DFT results

## YLuO3 (R-3), (0001) surface plane, 5.0 Å thick film
PBEsol results
theoretical minimum direct band gap: 2.308 eV

## Nb2Zn3Al (R-3m)
r²SCAN results
modulus of rigidity: 108 GPa
modulus of elasticity in tension: 263 GPa
lateral contraction ratio ν: 0.22
crystal density: 7.57 g cm⁻³
bulk modulus: 156 GPa
universal elastic anisotropy (A_U): 0.02

## CePt2B (P6222)
r²SCAN results
400–700 nm absorption cross section per volume of a sphere in water in the small-particle limit: 14 μm²/μm³
700–1350 nm absorption cross section per volume of a sphere in water in the small-particle limit: 4.9 μm²/μm³

## C12H12NaO12Yb (C222_1)
r2SCAN+rVV10 results
EFG tensor eigenvalue V_zz for Na: -0.62 ×10²¹ V/m²
EFG asymmetry (Na): 0.17
magnitude of C_Q(Na): 1.56 MHz
highest NQR transition frequency for Na: 0.781 MHz